First-principles data

r2SCAN+rVV10 gives monoclinic RbAgBaI₄ [#11] a principal component of the electric field gradient at the rubidium site of -1.68 ×10²¹ V/m², an EFG asymmetry (Rb) of 0.33, a Rb quadrupolar coupling constant CQ (absolute value) of 5.43 MHz, a highest NQR transition frequency for Rb of 2.77 MHz, a principal component of the electric field gradient at the silver site of -2.24 ×10²¹ V/m² and an EFG asymmetry (Ag) of 0.53. r²SCAN predicts that orthorhombic Na₅VO₅ [#57] has a principal component of the electric field gradient at the vanadium site of -1.99 ×10²¹ V/m², an EFG asymmetry (V) of 0.21, a V quadrupolar coupling constant CQ (absolute value) of 2.50 MHz and a highest NQR transition frequency for V of 0.534 MHz. r²SCAN gives monoclinic Pd₈Al₂Bi [#8] a principal component of the electric field gradient at the aluminum site of 1.59 ×10²¹ V/m², an EFG asymmetry (Al) of 0.70, an Al quadrupolar coupling constant CQ (absolute value) of 5.64 MHz, a highest NQR transition frequency for Al of 1.57 MHz, a principal component of the electric field gradient at the bismuth site of -7.82 ×10²¹ V/m² and an EFG asymmetry (Bi) of 0.79. r²SCAN gives monoclinic Cu₂Au₄Zn₃ [#12] a principal component of the electric field gradient at the copper site of 2.20 ×10²¹ V/m², an EFG asymmetry (Cu) of 0.60, a Cu quadrupolar coupling constant CQ (absolute value) of 11.7 MHz and a highest NQR transition frequency for Cu of 6.18 MHz. r²SCAN predicts that cubic HfTi₃CN₃ [#221] has a principal component of the electric field gradient at the nitrogen site of -1.41 ×10²¹ V/m², an EFG asymmetry (N) of 0.00, a N quadrupolar coupling constant CQ (absolute value) of 0.695 MHz and a highest NQR transition frequency for N of 0.521 MHz. r2SCAN+rVV10 gives orthorhombic CsKSe [#62] a principal component of the electric field gradient at the cesium site of 4.61 ×10²¹ V/m², an EFG asymmetry (Cs) of 0.06, a Cs quadrupolar coupling constant CQ (absolute value) of 0.382 MHz, a highest NQR transition frequency for Cs of 0.082 MHz, a principal component of the electric field gradient at the potassium site of 0.70 ×10²¹ V/m² and an EFG asymmetry (K) of 0.54. r²SCAN gives orthorhombic Pd₄SbAs [#36] a principal component of the electric field gradient at the antimony site of 14.7 ×10²¹ V/m², an EFG asymmetry (Sb) of 0.15, a Sb quadrupolar coupling constant CQ (absolute value) of 193 MHz, a highest NQR transition frequency for Sb of 57.6 MHz, a principal component of the electric field gradient at the arsenic site of -4.76 ×10²¹ V/m² and an EFG asymmetry (As) of 0.97. r²SCAN predicts that tetragonal SrAgGaSn₂ [#119] has a principal component of the electric field gradient at the strontium site of 1.16 ×10²¹ V/m², an EFG asymmetry (Sr) of 0.00, a Sr quadrupolar coupling constant CQ (absolute value) of 8.56 MHz, a highest NQR transition frequency for Sr of 1.43 MHz, a principal component of the electric field gradient at the silver site of -3.87 ×10²¹ V/m² and an EFG asymmetry (Ag) of 0.00. r2SCAN+U+rVV10 predicts that CsPbCoCl5 [C2/c] has a principal component of the electric field gradient at the cesium site of 7.12 ×10²¹ V/m², an EFG asymmetry (Cs) of 0.65, a Cs quadrupolar coupling constant CQ (absolute value) of 0.590 MHz, a highest NQR transition frequency for Cs of 0.121 MHz, a principal component of the electric field gradient at the lead site of -23.6 ×10²¹ V/m² and an EFG asymmetry (Pb) of 0.32. r²SCAN predicts that orthorhombic Nb₃CuN [#63] has a principal component of the electric field gradient at the copper site of 4.12 ×10²¹ V/m², an EFG asymmetry (Cu) of 0.99, a Cu quadrupolar coupling constant CQ (absolute value) of 21.9 MHz, a highest NQR transition frequency for Cu of 12.6 MHz, a principal component of the electric field gradient at the nitrogen site of -1.08 ×10²¹ V/m² and an EFG asymmetry (N) of 0.38. r²SCAN gives orthorhombic AgAu [#59] a principal component of the electric field gradient at the silver site of -2.83 ×10²¹ V/m² and an EFG asymmetry (Ag) of 0.55. r²SCAN gives orthorhombic Sr₃Pd₃Cu₂ [#63] a principal component of the electric field gradient at the copper site of 1.99 ×10²¹ V/m², an EFG asymmetry (Cu) of 0.11, a Cu quadrupolar coupling constant CQ (absolute value) of 10.6 MHz and a highest NQR transition frequency for Cu of 5.31 MHz. r2SCAN+rVV10 predicts that Mg3GeI8 [R-3m] has a principal component of the electric field gradient at the magnesium site of -0.04 ×10²¹ V/m², an EFG asymmetry (Mg) of 0.47, a Mg quadrupolar coupling constant CQ (absolute value) of 0.192 MHz, a highest NQR transition frequency for Mg of 0.055 MHz and a principal component of the electric field gradient at the germanium site of 0.039 ×10²¹ V/m². r²SCAN gives K3BeH5 [I4/mcm] a principal component of the electric field gradient at the beryllium site of -0.051 ×10²¹ V/m², an EFG asymmetry (Be) of 0.00, a Be quadrupolar coupling constant CQ (absolute value) of 0.066 MHz and a highest NQR transition frequency for Be of 0.033 MHz. r²SCAN gives Ni2Zn3 [R-3m] a principal component of the electric field gradient at the nickel site of -3.08 ×10²¹ V/m², an EFG asymmetry (Ni) of 0.00, a Ni quadrupolar coupling constant CQ (absolute value) of 12.1 MHz and a highest NQR transition frequency for Ni of 6.04 MHz. r2SCAN+rVV10 predicts that triclinic C₁₄H₂₀Cl₂N₄O₄ [#2] has a principal component of the electric field gradient at the chlorine site of 33.6 ×10²¹ V/m², an EFG asymmetry (Cl) of 0.22, a Cl quadrupolar coupling constant CQ (absolute value) of 66.4 MHz and a highest NQR transition frequency for Cl of 33.5 MHz. r²SCAN predicts that orthorhombic Ni₈AlAs₂ [#71] has a principal component of the electric field gradient at the aluminum site of -0.43 ×10²¹ V/m², an EFG asymmetry (Al) of 0.03, an Al quadrupolar coupling constant CQ (absolute value) of 1.53 MHz, a highest NQR transition frequency for Al of 0.458 MHz, a principal component of the electric field gradient at the arsenic site of -2.41 ×10²¹ V/m² and an EFG asymmetry (As) of 0.78. r²SCAN gives YRh2B [Cmcm] a principal component of the electric field gradient at the yttrium site of -2.33 ×10²¹ V/m², an EFG asymmetry (Y) of 0.23, a principal component of the electric field gradient at the boron site of -0.44 ×10²¹ V/m², an EFG asymmetry (B) of 0.10, a B quadrupolar coupling constant CQ (absolute value) of 0.427 MHz and a highest NQR transition frequency for B of 0.214 MHz. r2SCAN+U predicts that rhombohedral CsLi₂CeBr₆ [#148] has a principal component of the electric field gradient at the cesium site of -7.05 ×10²¹ V/m², an EFG asymmetry (Cs) of 0.00, a Cs quadrupolar coupling constant CQ (absolute value) of 0.585 MHz, a highest NQR transition frequency for Cs of 0.125 MHz, a principal component of the electric field gradient at the lithium site of 0.00 ×10²¹ V/m² and a principal component of the electric field gradient at the bromine site of 3.16 ×10²¹ V/m². r²SCAN predicts that SrCa5 [Cmmm] has a principal component of the electric field gradient at the strontium site of 0.29 ×10²¹ V/m², an EFG asymmetry (Sr) of 0.16, a Sr quadrupolar coupling constant CQ (absolute value) of 2.14 MHz and a highest NQR transition frequency for Sr of 0.357 MHz. r²SCAN predicts that Ca2PdPt3 [R-3m] has a principal component of the electric field gradient at the calcium site of -0.21 ×10²¹ V/m², an EFG asymmetry (Ca) of 0.00, a Ca quadrupolar coupling constant CQ (absolute value) of 0.211 MHz, a highest NQR transition frequency for Ca of 0.045 MHz, a principal component of the electric field gradient at the palladium site of -11.5 ×10²¹ V/m² and an EFG asymmetry (Pd) of 0.00. r²SCAN gives tetragonal Ti₂Co₂Pt₂ZnAl [#115] a principal component of the electric field gradient at the cobalt site of 0.39 ×10²¹ V/m², a Co quadrupolar coupling constant CQ (absolute value) of 3.97 MHz, a highest NQR transition frequency for Co of 0.851 MHz, a principal component of the electric field gradient at the zinc site of 0.07 ×10²¹ V/m² and an EFG asymmetry (Zn) of 0.00. r²SCAN gives monoclinic CaScH₅ [#15] a principal component of the electric field gradient at the calcium site of -1.47 ×10²¹ V/m², an EFG asymmetry (Ca) of 1, a Ca quadrupolar coupling constant CQ (absolute value) of 1.45 MHz, a highest NQR transition frequency for Ca of 0.278 MHz, a principal component of the electric field gradient at the scandium site of 3.22 ×10²¹ V/m² and an EFG asymmetry (Sc) of 0.21. r²SCAN predicts that YCo3Al2 [P6/mmm] has a principal component of the electric field gradient at the yttrium site of 0.80 ×10²¹ V/m², an EFG asymmetry (Y) of 0.00, a principal component of the electric field gradient at the cobalt site of 4.91 ×10²¹ V/m², an EFG asymmetry (Co) of 0.13, a Co quadrupolar coupling constant CQ (absolute value) of 49.9 MHz and a highest NQR transition frequency for Co of 10.7 MHz. r²SCAN predicts that hexagonal Sc₂CrFe₃ [#194] has a principal component of the electric field gradient at the scandium site of -1.33 ×10²¹ V/m², an EFG asymmetry (Sc) of 0.00, a Sc quadrupolar coupling constant CQ (absolute value) of 7.05 MHz, a highest NQR transition frequency for Sc of 1.51 MHz, a principal component of the electric field gradient at the chromium site of -5.08 ×10²¹ V/m² and an EFG asymmetry (Cr) of 0.00. r²SCAN gives trigonal SrGaOsO₆ [#149] a principal component of the electric field gradient at the strontium site of -0.79 ×10²¹ V/m², an EFG asymmetry (Sr) of 0.01, a Sr quadrupolar coupling constant CQ (absolute value) of 5.80 MHz, a highest NQR transition frequency for Sr of 0.967 MHz, a principal component of the electric field gradient at the gallium site of -0.68 ×10²¹ V/m² and an EFG asymmetry (Ga) of 0.57. r²SCAN gives rhombohedral LuBiO₃ [#148] a principal component of the electric field gradient at the lutetium site of 6.09 ×10²¹ V/m², an EFG asymmetry (Lu) of 0.00, a Lu quadrupolar coupling constant CQ (absolute value) of 514 MHz, a highest NQR transition frequency for Lu of 110 MHz, a principal component of the electric field gradient at the bismuth site of -31.8 ×10²¹ V/m² and an EFG asymmetry (Bi) of 0.00. r²SCAN gives monoclinic TiSnF₆ [#12] a principal component of the electric field gradient at the titanium site of -0.21 ×10²¹ V/m², an EFG asymmetry (Ti) of 0.05, a Ti quadrupolar coupling constant CQ (absolute value) of 1.26 MHz, a highest NQR transition frequency for Ti of 0.271 MHz, a principal component of the electric field gradient at the tin site of 0.95 ×10²¹ V/m² and an EFG asymmetry (Sn) of 0.36. r²SCAN predicts that orthorhombic Hf₂ZrIr₃ [#65] has a principal component of the electric field gradient at the zirconium site of -3.91 ×10²¹ V/m² and an EFG asymmetry (Zr) of 0.49. r²SCAN gives Mn3Co4As [I4/mmm] a principal component of the electric field gradient at the cobalt site of 1.50 ×10²¹ V/m², an EFG asymmetry (Co) of 1, a Co quadrupolar coupling constant CQ (absolute value) of 15.2 MHz, a highest NQR transition frequency for Co of 2.91 MHz, a principal component of the electric field gradient at the arsenic site of 0.81 ×10²¹ V/m² and an EFG asymmetry (As) of 0.00. r²SCAN gives tetragonal Y₃AgGa₂ [#123] a principal component of the electric field gradient at the silver site of 1.11 ×10²¹ V/m², an EFG asymmetry (Ag) of 0.00, a principal component of the electric field gradient at the gallium site of -3.53 ×10²¹ V/m², an EFG asymmetry (Ga) of 0.00, a Ga quadrupolar coupling constant CQ (absolute value) of 14.6 MHz and a highest NQR transition frequency for Ga of 7.31 MHz. r²SCAN gives orthorhombic YAgSnS₃ [#62] a principal component of the electric field gradient at the silver site of -7.60 ×10²¹ V/m², an EFG asymmetry (Ag) of 0.85, a principal component of the electric field gradient at the yttrium site of -5.75 ×10²¹ V/m², an EFG asymmetry (Y) of 0.97, a principal component of the electric field gradient at the tin site of -11.1 ×10²¹ V/m² and an EFG asymmetry (Sn) of 0.20.